Computed values

r2SCAN gives tetragonal Ru2RhPt (P4mm) a resistivity times mean free path along worst axis of 7.01 ×10⁻¹⁶ Ω m².
r2SCAN predicts that tetragonal Sc6CoRu (I4/mmm) has a field gradient Vzz (Co) of 1.28 ×10²¹ V/m², a field gradient's asymmetry (Co) of 0.00, a quadrupole coupling size (Co) of 13.0 MHz, a highest NQR line (Co) of 2.79 MHz, a field gradient Vzz (Ru) of 0.69 ×10²¹ V/m² and a field gradient's asymmetry (Ru) of 0.00.
r2SCAN+rVV10 with HSE06 band edges gives Pm-3m ScPd3(111) on P-3m1 Ge2Sb2Te5(0001) (remark: this method failed a lab check: a barrier's change between two metals on one substrate) an electron barrier of -0.06 eV and a hole barrier of 0.39 eV.
r2SCAN predicts that triclinic TlGaSi3O8 (P-1) has an energy above hull of 0.0 meV/atom, a cohesive energy of 5.82 eV/atom, a density of 4.25 g/cm³ and a formation energy with spin-orbit coupling of -2.603 eV/atom.
r2SCAN gives tetragonal Ta3W2Ru (P4/mmm) a plasma frequency of 5.04 eV, a rms Fermi velocity of 5.90 ×10⁵ m/s, a resistivity times mean free path of 12.6 ×10⁻¹⁶ Ω m², a lowest plasma frequency of 4.49 eV, a highest plasma frequency of 5.30 eV and a resistivity times mean free path along best axis of 11.6 ×10⁻¹⁶ Ω m².
r2SCAN with spin–orbit coupling gives conduction electrons in trigonal GaSiO3 (P-31m) a Seebeck coefficient at 300 K (doping 1e+18 per cm³) of -382 μV/K, a Seebeck coefficient at 300 K (doping 1e+19 per cm³) of -194 μV/K, a Seebeck coefficient at 300 K (doping 1e+20 per cm³) of -60 μV/K and a Seebeck coefficient at 300 K (doping 1e+21 per cm³) of -54 μV/K.
r2SCAN+rVV10 gives Pd(111) on Y2Si2O7(111) (thortveitite structure) (remark: this method failed a lab check: a work of adhesion's change between two substrates) a work of separation of 1.06 J/m², a work of adhesion (at most twice the metal's surface energy) of 1.06 J/m² and a contact angle of 116 degrees.
r2SCAN+rVV10 predicts that C19H18O (C2) has a mean Bader charge (C) of 0.01 e, a mean Bader charge (H) of 0.05 e and a mean Bader charge (O) of -1.19 e.
r2SCAN+rVV10 with HSE06 band edges predicts that Ta_Th in orthorhombic SrThBr6 (Pmma) (in the growth that favours it most) has a formation energy with Fermi level in mid gap of 1.88 eV.
r2SCAN predicts that the (131) surface of YGe3 (Cmcm) has a work function of 3.9 eV.
HSE06 gives rhombohedral BaMg(SeO4)2 (R-3) a calculated band gap of 5.9 eV.
rev-vdW-DF2 gives Sn2As2Te5 (P-3m1) a calculated band gap of 0.2 eV.
r2SCAN gives the (010) facet of orthorhombic Mg2HfIn3 (Cmmm) a surface energy of 0.8 J/m2.
PBEsol+DMFT gives the (001) facet of monoclinic Ti8C2N (C2/m) (4.5 Å film) a largest lasting moment of a d shell in the paramagnet of 0.278 μB, a largest instantaneous moment of a d shell of 1.613 μB and a mass enhancement of the quasiparticles of 1.254.
PBEsol with spin–orbit coupling gives hexagonal Sr2ZnSn3 (P63/mmc) a phonon-limited resistivity at 300 K of 86 μΩ cm.
r2SCAN+rVV10 gives triclinic C12H18Cl2N2PdS (P-1) an energy above hull of 198 meV/atom, a cohesive energy of 4.44 eV/atom and a density of 1.86 g/cm³.
r2SCAN predicts that the (120) facet of orthorhombic Na3CrO4 (Pmn21) has a surface energy of 0.4 J/m2.
PET-OMAD-S (machine-learned potential) gives hexagonal Zr2HfN (P63/mmc) a lowest optical phonon at the zone centre (negative if imaginary) of 41.23 cm⁻¹.
r2SCAN predicts that the (101) surface of MnFeGa (Pnma) (ending in Ga over Mn) has a moment within spheres of topmost atoms (Mn) of 3.81 μB and a moment within spheres of topmost atoms (Fe) of 2.91 μB.
r2SCAN+rVV10 predicts that monoclinic La2Br5 (P21/m) has a highest phonon frequency of 192 cm-1, a highest longitudinal phonon frequency at gamma of 183 cm-1, a mean phonon frequency of 107 cm-1, a Debye temperature of the mean phonon frequency of 206 K, a widest phonon gap of 0 cm-1 and a zero point energy of 19.9 meV/atom.
PET-OMat-S (machine-learned potential) predicts that cubic Ca2AuBi (Fm-3m) (-2.25% biaxial strain in the (001) plane) (remark: without LO-TO splitting) has a top optical phonon of 178 cm-1.
r2SCAN predicts that MoSi2-type Zr2Pd (I4/mmm) has a mean phonon frequency (Zr) of 157 cm-1 and a mean phonon frequency (Pd) of 84 cm-1.
r2SCAN+U gives trigonal NiAs2O6 (P-31m) (at 300 K) a lattice thermal conductivity within one 100 nm grain (a) of 15 W/(m K), a lattice thermal conductivity within one 100 nm grain (b) of 15 W/(m K) and a lattice thermal conductivity within one 100 nm grain (c) of 7.9 W/(m K).
r2SCAN predicts that hexagonal Re4Os5B (P-6m2) has a shear modulus of 239 GPa and a Young's modulus of 599 GPa.